First-principles data

| crystal | symmetry | case | theory | tensile surface stress averaged over directions [N/m] |
|---|---|---|---|---|
| Pr3AlN | Pm-3m, cubic | (111) face, outermost layer half a plane of N, subsurface Pr3Al | r2SCAN+rVV10 | 0.8 |